DFT results

| Compound | Symmetry | System | Method | Remark | Result | experimental value |
|---|---|---|---|---|---|---|
| L12 HfRh3 | - | - | DFT-r2SCAN | - | isochoric heat capacity (50 K) 28.4 J/(mol K); isochoric heat capacity (100 K) 67.6 J/(mol K); isochoric heat capacity (200 K) 90.0 J/(mol K); isochoric heat capacity (298 K) 95.2 J/(mol K); isochoric heat capacity (600 K) 98.4 J/(mol K); isochoric heat capacity (1000 K) 99.2 J/(mol K) | - |
| Y3ZnN | Pnma | - | r²SCAN, harmonic, at constant volume | - | harmonic heat capacity at 298 K by r2SCAN 114.0 J/(mol K) | - |
| CaMg14NiO16 | Pmmm | - | r²SCAN+U | - | vibrational entropy (50 K) 6 J/(mol K); vibrational entropy (100 K) 51 J/(mol K); vibrational entropy (200 K) 256 J/(mol K); vibrational entropy (298 K) 467 J/(mol K); vibrational entropy (600 K) 944 J/(mol K); vibrational entropy (1000 K) 1331 J/(mol K) | - |
| GdCr2Si2 | I4/mmm | - | PBEsol+DMFT | - | electronic heat capacity coefficient γ 37.685 mJ/(mol K²) | - |
| Fe4CoRh3 | P4/mmm | - | DFT-r2SCAN | - | energy above hull 10 meV/atom; cohesive energy 5.19 eV/atom; states at Fermi level 0.78 per eV per atom; unenhanced Sommerfeld coefficient 14.64 mJ/(mol K²); density 9.50 g/cm³ | - |
| CrCoAl12 | Amm2 | - | DFT-r2SCAN | - | energy above hull 44 meV/atom; cohesive energy 3.79 eV/atom; states at Fermi level 0.22 per eV per atom; unenhanced Sommerfeld coefficient 7.3 mJ/(mol K²); density 3.44 g/cm³ | - |
| ScRh2Zn | P4/mmm | - | DFT-r2SCAN | - | energy above hull 22 meV/atom; cohesive energy 4.90 eV/atom; states at Fermi level 0.33 per eV per atom; unenhanced Sommerfeld coefficient 3.12 mJ/(mol K²); density 8.85 g/cm³ | - |
| MnTaMoO6 | P4_2nm | - | r²SCAN+U | - | vibrational entropy (50 K) 10.8 J/(mol K); vibrational entropy (100 K) 41.4 J/(mol K); vibrational entropy (200 K) 112.5 J/(mol K); vibrational entropy (298 K) 173.7 J/(mol K); vibrational entropy (600 K) 308.7 J/(mol K); vibrational entropy (1000 K) 418.5 J/(mol K) | - |
| CaLaPS | R3m | - | r²SCAN+rVV10 | - | vibrational entropy (50 K) 9.6 J/(mol K); vibrational entropy (100 K) 37.6 J/(mol K); vibrational entropy (200 K) 88.8 J/(mol K); vibrational entropy (298 K) 124.8 J/(mol K); vibrational entropy (600 K) 192.0 J/(mol K); vibrational entropy (1000 K) 242.4 J/(mol K) | - |
| NiAs-type MoN | P6_3/mmc | - | DFT-r2SCAN | - | energy above hull 60 meV/atom; cohesive energy 5.69 eV/atom; states at Fermi level 0.45 per eV per atom; unenhanced Sommerfeld coefficient 2.10 mJ/(mol K²); density 9.17 g/cm³ | MoN (phase not stated): density = 9180 kg/m³ |
| a-ZnO-GeO2-MgO-Ga2O3 (31.1 mol% GeO2, 9.3 mol% MgO and 3.6 mol% Ga2O3, balance ZnO) | - | - | r²SCAN+rVV10 | a learned potential made the glass | vibrational entropy at 300 K 2.51 k_B per atom; zero-point energy 67.7 meV/atom | - |
| Li2YSc3S6 | C2/m | - | DFT-r2SCAN | - | energy above hull 6 meV/atom; cohesive energy 5.19 eV/atom; states at Fermi level 0.38 per eV per atom; unenhanced Sommerfeld coefficient 10.7 mJ/(mol K²); density 3.23 g/cm³ | - |
| Cr4SnS8 | F-43m | - | DFT-r2SCAN | - | isochoric heat capacity (50 K) 47 J/(mol K); isochoric heat capacity (100 K) 139 J/(mol K); isochoric heat capacity (200 K) 248 J/(mol K); isochoric heat capacity (298 K) 286 J/(mol K); isochoric heat capacity (600 K) 313 J/(mol K); isochoric heat capacity (1000 K) 321 J/(mol K) | - |
| NiSn | P2_13 | - | PBEsol+DMFT | - | electronic heat capacity coefficient γ 1.712 mJ/(mol K²) | - |
| BaCo2Ge2 | I4/mmm | - | DFT-r2SCAN | - | isochoric heat capacity (50 K) 41.0 J/(mol K); isochoric heat capacity (100 K) 81.0 J/(mol K); isochoric heat capacity (200 K) 109.5 J/(mol K); isochoric heat capacity (298 K) 117.5 J/(mol K); isochoric heat capacity (600 K) 123.0 J/(mol K); isochoric heat capacity (1000 K) 124.0 J/(mol K) | - |
| TaMoAsP | Imm2 | uniaxial strain ε = +1.5% along [100] | PBEsol+DMFT | - | electronic heat capacity coefficient γ 3.660 mJ/(mol K²) | - |